[B3LYP] B20 cobalt monosilicide (P213, No. 198): E_f = -0.11 eV atom⁻¹ [measured: formation enthalpy = -100.4 kJ/mol (298 K)]
[HSE06] RaBi2O6 (P-31m): E_f = -1.34 eV atom⁻¹